With DFT (PBEsol), we obtain for In₃Al₂P₄Sb [Imm2, orthorhombic] a cell volume V (20 atoms) of 497.6 Å³ and a volume per atom of 24.88 Å³.
Calculations on ilmenite TiNiO3 [R-3] with DFT (r2SCAN) (remark: not the ground state) yield a cell volume V (hexagonal axes, 30 atoms) of 300.1 Å³.
Calculations on ordered Zr₀.₂₅Ti₀.₇₅S₂ [C222, orthorhombic] with DFT (r2SCAN) yield a cell volume V of 505.8 Å³, a number of atoms in the cell of 24 and a volume per atom of 21.08 Å³.
Calculations on Al₂CS [I4̄2d, tetragonal] with DFT (PBEsol) yield a cell volume V (Z = 4) of 242.9 Å³ and a volume per atom of 15.18 Å³.
Calculations on YNiSb [F4̄3m, cubic] with r²SCAN0 yield a cell volume V of 250.3 Å³, a number of atoms in the cell of 12 and a volume per atom of 20.86 Å³.
With DFT (PBEsol), we obtain for CoAg2Cu [C2/m] a cell volume V of 111.7 Å³ and a number of atoms in the cell of 8.
With DFT (r2SCAN), we obtain for antifluorite dipotassium telluride a cell volume V (Z = 4) of 548.2 Å³.
With PET-OMat-S+D3(BJ) (machine-learned potential), we obtain for BeAlSiP₃ [Cc, monoclinic] a cell volume V (24 atoms) of 420.3 Å³.
With DFT (r2SCAN), we obtain for Y₄CoZn [C2/c, monoclinic] a cell volume V of 618.2 Å³ and a number of atoms in the cell of 24.
With rev-vdW-DF2, we obtain for FeC₂N₂S₂ [C2/m, monoclinic] a cell volume V (Z = 2) of 225.7 Å³ and a volume per atom of 16.12 Å³.
Calculations on In3GaBP5 [R3m] with DFT (r2SCAN) yield a cell volume V (hexagonal axes, Z = 3) of 654.5 Å³.
With DFT (LDA), we obtain for RbMgAs₃O₆ [R3, rhombohedral] a cell volume V (hexagonal axes) of 573.4 Å³ and a number of formula units Z of 3.
With DFT (r2SCAN), we obtain for Zr₂SiSb₃ [P4̄m2, tetragonal] a cell volume V of 133.1 Å³ and a number of atoms in the cell of 6.
Calculations on LaW₂SiGeC [P4mm, tetragonal] with r²SCAN+SOC yield a cell volume V of 99.96 Å³, a number of atoms in the cell of 6 and a volume per atom of 16.66 Å³.
With DFT (r2SCAN), we obtain for NaPbCoH₆ [F4̄3m, cubic] a cell volume V of 373.2 Å³, a number of formula units Z of 4 and a volume per atom of 10.37 Å³.
Calculations on Zn2CdS2Se [P3m1] with PET-MAD-S 1.6 (machine-learned potential) yield a cell volume V (6 atoms) of 109.9 Å³.